Simulation summary

monoclinic nickel pyrovanadate (space group C2/c, No. 15) by r²SCAN (remark: not the ground state) -> unit-cell volume 573.8 Å³, number of formula units Z 4
rhombohedral Rb2KAu3Bi2 (space group R-3m, No. 166) by PET-OMat-S (machine-learned potential) -> unit-cell volume (hexagonal axes) 862.3 Å³, number of formula units Z 3, volume per atom 35.93 Å³
Hg4SeTe3 (space group I-42m) by PET-OMAD-S (machine-learned potential) -> unit-cell volume 530.2 Å³, number of formula units Z 2, volume per atom 33.13 Å³
orthorhombic Ni2In3Au5Ag2 (space group Imm2, No. 44) by r²SCAN -> unit-cell volume (24 atoms) 413.7 Å³
orthorhombic La3Pd4Zn4 (space group Immm, No. 71) by r²SCAN -> unit-cell volume 450.1 Å³, number of formula units Z 2, volume per atom 20.46 Å³
monoclinic CsVP2S7 (space group C2, No. 5) by PET-OMat-S (machine-learned potential) -> unit-cell volume (22 atoms) 606.9 Å³
MnFe2Co (space group Imma) by MEAM (force field) -> unit-cell volume 185.8 Å³, number of atoms in the cell 16
monoclinic CoAgCu (space group C2/m, No. 12) by EAM (force field) -> unit-cell volume (Z = 4) 164.5 Å³
tetragonal BaScNi2Si2 (space group P4mm, No. 99) by vdW-DF3-opt2 -> unit-cell volume (6 atoms) 119.0 Å³
orthorhombic KScPb2O6 (space group Amm2, No. 38) by SevenNet-l3i5 (machine-learned potential) -> unit-cell volume 318.5 Å³, number of formula units Z 2, volume per atom 15.93 Å³
cubic Ni3TiTe4 (space group P-43m, No. 215) by r²SCAN -> unit-cell volume (Z = 1) 187.0 Å³, volume per atom 23.38 Å³
tetragonal Ca2Cu3ZnGe4 (space group P-4m2, No. 115) by r²SCAN -> unit-cell volume (10 atoms) 175.7 Å³
monoclinic Ti8C4O3 (space group C2/m, No. 12) by r²SCAN -> unit-cell volume 315.9 Å³, number of atoms in the cell 30
monoclinic CuP2WSe6 (space group C2, No. 5) by rev-vdW-DF2 (remark: doubtful: a missing or small moment may come from starting with too little spin, or none) -> unit-cell volume 444.5 Å³, number of atoms in the cell 20
copper by MACE-MPA-0 (machine-learned potential) -> unit-cell volume 48.22 Å³, number of atoms in the cell 4
InVO3 (space group R3c) by PBEsol -> unit-cell volume (hexagonal axes) 332.1 Å³, number of atoms in the cell 30